MoBr2Cl2 [C2/m, No. 12] by PBEsol+DMFT → electronic heat capacity coefficient γ 27.940 mJ/(mol K²)
Mn3Rh5B2 [P4/mbm, No. 127] by r2SCAN → energy above hull 0.0 meV/atom, cohesive energy 5.42 eV/atom, states at Fermi level 0.40 per eV per atom, unenhanced Sommerfeld coefficient 9.5 mJ/(mol K²), density 9.21 g/cm³
Ta3Se2S4 [P3m1, No. 156] by r2SCAN+rVV10 → energy above hull 23 meV/atom, cohesive energy 5.85 eV/atom, states at Fermi level 0.48 per eV per atom, unenhanced Sommerfeld coefficient 10.17 mJ/(mol K²), density 7.25 g/cm³, formation energy with spin-orbit coupling -1.097 eV/atom
NbVNi4 [Pmmn] by PBEsol+DMFT → electronic heat capacity coefficient γ 15.960 mJ/(mol K²)
Cr9FeB6 [I4/m, No. 87] by r2SCAN+DMFT at 600 K with a fixed double counting → magnetic ions' share of the states at the poorer edge of the gap by DMFT, taken as 0 if there is no gap or a wide band sets it 0.00 %, electronic heat capacity coefficient by DMFT 38.6 mJ/(mol K²)
SrRh2PdGa4 [R-3m, No. 166] by r2SCAN → energy above hull 93 meV/atom, cohesive energy 4.15 eV/atom, states at Fermi level 0.42 per eV per atom, unenhanced Sommerfeld coefficient 8.00 mJ/(mol K²), density 7.79 g/cm³
CsBO2 [R-3c, No. 167] by r2SCAN → isochoric heat capacity (50 K) 28.8 J/(mol K), isochoric heat capacity (100 K) 43.2 J/(mol K), isochoric heat capacity (200 K) 56.4 J/(mol K), isochoric heat capacity (298 K) 66.4 J/(mol K), isochoric heat capacity (600 K) 84.4 J/(mol K), isochoric heat capacity (1000 K) 93.2 J/(mol K) [measured: heat capacity = 69.49 J/(mol K) (298.15 K, adiabatic calorimetry)]
Sb8Te9 [R-3m, No. 166] by r2SCAN+rVV10 → cohesive energy 2.76 eV/atom, states at Fermi level 0.011 per eV per atom, unenhanced Sommerfeld coefficient 0.5 mJ/(mol K²), density 6.37 g/cm³, formation energy with spin-orbit coupling -0.107 eV/atom